DFT (r2SCAN) gives ScPd3B in #221 a unit-cell volume (Z = 1) of 74.32 Å³ and a volume per atom of 14.86 Å³.

DFT (PBEsol) predicts that Ni3Au3InSn in #25 has a unit-cell volume (Z = 1) of 133.1 Å³.

PET-OMat-S (machine-learned potential) gives diplatinum silicide in #194 a unit-cell volume (6 atoms) of 91.00 Å³ and a volume per atom of 15.17 Å³.

DFT (PBEsol) gives Fe3Co3Pt2 in Pmmm a unit-cell volume (8 atoms) of 96.61 Å³.

DFT (r2SCAN) predicts that Li7O2Cl3 in #139 has a unit-cell volume of 299.0 Å³, a number of atoms in the cell of 24 and a volume per atom of 12.46 Å³.

DFT (r2SCAN) gives SrLaMgSbO6 in #4 a unit-cell volume (20 atoms) of 253.4 Å³.

DFT (PBEsol) predicts that LuGe in Cmcm has a unit-cell volume (Z = 4) of 163.3 Å³.

rev-vdW-DF2 predicts that Ta2WAl in Fm-3m has a unit-cell volume (Z = 4) of 268.8 Å³.

optB88-vdW gives NdIr2 in Fd-3m a unit-cell volume of 455.3 Å³ and a number of formula units Z of 8.

PBE+D3(BJ) predicts that NbWSe4 in #187 has a unit-cell volume of 122.9 Å³, a number of formula units Z of 1 and a volume per atom of 20.48 Å³.

DFT (r2SCAN) predicts that Ga3BP4 in #25 has a unit-cell volume of 142.7 Å³, a number of atoms in the cell of 8 and a volume per atom of 17.84 Å³.

r2SCAN+rVV10 predicts that Ra4SnSiS8 in Pmc21 has a unit-cell volume of 809.2 Å³ and a number of formula units Z of 2.

PET-MAD-S 1.6 (machine-learned potential) gives KBiNb2O6 in #123 a unit-cell volume (10 atoms) of 130.1 Å³ and a volume per atom of 13.01 Å³.

MACE-MPA-0+D3(BJ) (machine-learned potential) gives YHS2 in #31 a unit-cell volume (Z = 2) of 166.8 Å³.

PET-OMat-S (machine-learned potential) gives 1T-rhodium ditelluride a unit-cell volume (Z = 1) of 74.20 Å³.

DFT (r2SCAN) gives Sc4Hf3O12 in #2 a unit-cell volume of 220.8 Å³ and a number of atoms in the cell of 19.

MACE-MPA-0 (a learned potential that was trained on PBE), at its own relaxed structure and not DFT's predicts that Zr5Pb3 in P63/mcm has a unit-cell volume (Z = 2) of 384.5 Å³.

DFT (PBEsol) gives BaTiAs2 in #194 a unit-cell volume of 188.6 Å³, a number of formula units Z of 2 and a volume per atom of 23.58 Å³.

DFT (PBEsol) predicts that NiCu in #187 has a unit-cell volume of 21.52 Å³ and a number of atoms in the cell of 2.

DFT (r2SCAN) predicts that KCu3S3 in #189 has a unit-cell volume of 194.9 Å³ and a number of atoms in the cell of 7.

r2SCAN+rVV10 gives Na2Ca2Eu in #164 a unit-cell volume (Z = 1) of 205.2 Å³.

MACE-MPA-0 (machine-learned potential) gives Ta2MoCo6Al3 in #123 a unit-cell volume (Z = 1) of 153.1 Å³.

r2SCAN+rVV10 predicts that InSe3 in P1 has a unit-cell volume (8 atoms) of 232.0 Å³.

SevenNet-l3i5 (machine-learned potential) gives trirutile MgBi2O6 a unit-cell volume (18 atoms) of 241.4 Å³.

vdW-DF-cx predicts that LiIn2AsS2 in I-4m2 has a unit-cell volume of 300.2 Å³ and a number of atoms in the cell of 12.

PBE+D3(BJ) gives In4Te3S in #6 a unit-cell volume of 264.8 Å³ and a number of formula units Z of 1.

SevenNet-0 (machine-learned potential) gives magnesium metasilicate post-perovskite a unit-cell volume of 167.5 Å³ and a number of atoms in the cell of 20.

LAK predicts that Pb3Ti2SnO9 in Cm has a unit-cell volume (30 atoms) of 402.5 Å³ and a volume per atom of 13.42 Å³.

optB88-vdW gives ordered Ga0.8Al0.2P in #160 a unit-cell volume (hexagonal axes) of 631.2 Å³ and a number of atoms in the cell of 30.

DFT (r2SCAN) gives VMoN in P31m a unit-cell volume (9 atoms) of 101.6 Å³.

MACE-MPA-0+D3(BJ) (machine-learned potential) gives Mg3ZnS3Se in Amm2 a unit-cell volume (16 atoms) of 360.9 Å³.

PET-MAD-S 1.6+D3(BJ) (machine-learned potential) gives ordered W0.75Mo0.25S2 in #44 a unit-cell volume of 429.5 Å³, a number of atoms in the cell of 24 and a volume per atom of 17.90 Å³.